Calculated properties

According to DFT (r2SCAN), K2AuBr2Cl2 (Cmmm) has a highest zone-centre vibration of the computed cell of 261.8 cm⁻¹ and an energy of mixing from K2AuBr4 and K2AuCl4 in the P4/mmm structure of -0.045 meV/atom.
At the EAM (force field) level, Cu3Co (Pm-3m) shows a highest zone-centre vibration of the computed cell of 291.8 cm⁻¹.
According to SevenNet-0 (machine-learned potential), Ca2LaYZn2 (Pm) has a highest zone-centre vibration of the computed cell of 151.8 cm⁻¹ and an energy of mixing from CaLaZn and CaYZn in the I4mm structure of 4.837 meV/atom.
According to hybrid DFT (HSE06), AgLiAl2Se4 (I-4) has a highest zone-centre vibration of the computed cell of 369.8 cm⁻¹.
According to r2SCAN+D3(BJ), K4SeSO6 (P3m1) has a highest zone-centre vibration of the computed cell of 969.5 cm⁻¹.
At the r2SCAN+D3(BJ)-ATM level, CsRbHfCl6 (F-43m) shows a highest zone-centre vibration of the computed cell of 332.6 cm⁻¹ and an energy of mixing from Rb2HfCl6 and Cs2HfCl6 in the R-3 structure of 2.522 meV/atom.
According to DFT-LDA, CaGe2AsP (P2/m) has a highest zone-centre vibration of the computed cell of 288.6 cm⁻¹ and an energy of mixing from CaGe2P2 and CaGe2As2 in the R-3m structure of 3.835 meV/atom.
According to DFT (r2SCAN), ordered NaBr0.5Cl0.5 (Cmmm) has a highest zone-centre vibration of the computed cell of 212.4 cm⁻¹.